Computed values

r2SCAN-L run on IrW₄Ti₅ in P4/mmm, #123 finished: enthalpy of formation = -0.15 eV per atom
r2SCAN+U+rVV10 run on CrCo₂RbCl₈ in R-3, #148 finished: hole effective mass in the ab plane = 5.1 mₑ, effective mass of holes in the c direction = 33 mₑ